Simulation summary

At the HSE06 + SOC level, BeSnAsP (I212121, No. 24) shows a undoped Seebeck coefficient (a, 900 K) of -100 μV/K, a undoped Seebeck coefficient (b, 900 K) of -157 μV/K and a undoped Seebeck coefficient (c, 900 K) of 559 μV/K. At the r2SCAN level, Y8Ge5Sb (I-4, No. 82) shows a magnetic moment of 0.05 μB/atom.